LaNiAu (space group P21/c) by r2SCAN → plasma frequency 2.77 eV, rms Fermi velocity 3.16 ×10⁵ m/s, resistivity times mean free path 21.9 ×10⁻¹⁶ Ω m², lowest plasma frequency 2.42 eV, highest plasma frequency 3.01 eV, resistivity times mean free path along best axis 19.4 ×10⁻¹⁶ Ω m²
HfAl2 (space group #141) by r2SCAN (remark: with spin-orbit coupling) → energy above competing phases 41 meV/atom
SrAl2C2 (space group P-3m1) by PBEsol → electron effective mass 0.34 electron masses
Ba2SeTe (space group #166) by r2SCAN → mean electronic relative permittivity 5.079, long-wavelength refractive index (mean over directions) 2.254, birefringence (extraordinary less ordinary index) -0.004
Cs3K2OsO6 (space group C2/m) by r2SCAN → nearest neighbours (Os–O) 1.90 Å, nearest neighbours (K–O) 2.73 Å, nearest neighbours (Cs–O) 2.83 Å
CaCuMnSe3 (space group #11) by r2SCAN → states at the Fermi level per eV per atom of its element (Ca 3d) 0.15, states at the Fermi level per eV per atom of its element (Cu 3d) 0.39, states at the Fermi level per eV per atom of its element (Mn 3d) 0.48, states at the Fermi level per eV per atom of its element (Se 4p) 0.62
Ac2Te2S (space group #36) by r2SCAN+rVV10 → electron mass (along a) 0.30 m_e, electron mass (along c) 0.73 m_e, electron mass (along b) 0.82 m_e
Pb6S3SeTe2 (space group #8) by PBEsol → volume 34.8 Å³ per atom
titanite-type CaGe2O5 (space group #15), Ca-on-Ge antisite defect, 4a (0, 0, 0) by r2SCAN with HSE06 band edges → transition level above valence band (-1/-2) 2.00 eV, transition level below conduction band (-1/-2) 2.63 eV
BaPtZn (space group Pnma) by r2SCAN → plasma frequency 3.31 eV, rms Fermi velocity 5.86 ×10⁵ m/s, resistivity times mean free path 27.7 ×10⁻¹⁶ Ω m², lowest plasma frequency 2.89 eV, highest plasma frequency 3.78 eV, resistivity times mean free path along best axis 22.8 ×10⁻¹⁶ Ω m²
NiFe2V3(PO4)6 (space group #1) by r2SCAN+U → other spins edge below the valence band top 0.47 eV, other spins edge above the conduction band bottom 0.00 eV
AgCuSb (space group #216), (001) plane strained biaxially by -3% by PET-OMAD-S (machine-learned potential) → lowest optical phonon at the zone centre (negative if imaginary) 94.61 cm⁻¹
LuSiB(0001) (space group #187) by PBEsol → surface energy 1.90 J/m²
ZrPt2Se4Te2 (space group #156) by r2SCAN+rVV10 → lattice constant a 3.826 Å, lattice constant c 17.07 Å, density 8.078 g/cm³, mean distance to the nearest neighbour 2.627 Å
Zn4Se3S (space group #160), Zn 2p core-level photoemission, reference: zinc, in space group 194 by r2SCAN → binding energy from the valence band top 1021.26 eV, binding energy shift -0.54 eV, initial state part of the shift -1.72 eV, screening part of the shift 1.18 eV
MoO3-II (space group P21/m), Ni on Mo's site by r2SCAN+rVV10 with HSE06 band edges → zero phonon line (electron capture at charge +1) 2.11 eV, relaxation energy (electron capture at charge +1) 0.66 eV, mean phonon energy (electron capture at charge +1) 88 meV, lower bound on the Huang Rhys factor (electron capture at charge +1) 7.5, classical barrier to nonradiative capture (electron capture at charge +1) 0.80 eV, emission peak if radiative (electron capture at charge +1) 1.45 eV
MgBeSi2P4 (space group I-4), Al on Be's site by HSE06 → transition level above valence band (+1/0) 1.93 eV, transition level below conduction band (+1/0) 0.05 eV
ceria (CeO2), interstitial Zn by HSE06 (remark: further charges may be stable) → transition level above valence band (+2/+1) 3.00 eV, transition level below conduction band (+2/+1) 0.52 eV
ScNbRuFe (space group #216) by MACE-MPA-0 (machine-learned potential) → lowest optical phonon at the zone centre (negative if imaginary) 162.2 cm⁻¹
Ca2Sc2Si2O (space group #139), temperature: 600 K by r2SCAN (remark: metallic, and in good metals electrons carry most of the heat; the lattice part leaves out scattering by electrons, so may be too high) → lattice thermal conductivity within one 100 nm grain (a) 3.7 W/(m K), lattice thermal conductivity within one 100 nm grain (b) 3.7 W/(m K), lattice thermal conductivity within one 100 nm grain (c) 1.4 W/(m K)
Zr2Rh on diamond(111) by r2SCAN with HSE06 band edges (remark: this method failed its lab check) → electron barrier 4.05 eV, hole barrier 1.24 eV
ilmenite-type MnGeO3(0001), top layer Mn, then 3 O, from the bulk band edges by r2SCAN+U → surface ionization energy 4.46 eV
C26H34Cl4NOPPd (space group P1) by r2SCAN+rVV10 → electrons per atom (filled shells, Cl 3p) 5.3, band centre from the valence band top (filled shells, Cl 3p) -1.98 eV
Mg2CrRh5B2 (space group P4/mbm), Cr and Mg on each other's sites, charge: 0 by r2SCAN → energy to exchange two nearby atoms 0.44 eV